When Ag3 Sn1 (space group #225) is calculated with r²SCAN-L, the unit cell volume (Z = 4) is 311.7 Å³.
When AlGaN2 (space group P4/mmm) is calculated with CHGNet 0.3.0+D3(BJ) (machine-learned potential), the volume of the unit cell is 35.64 Å³, the number of formula units Z is 1 and the volume per atom is 8.910 Å³.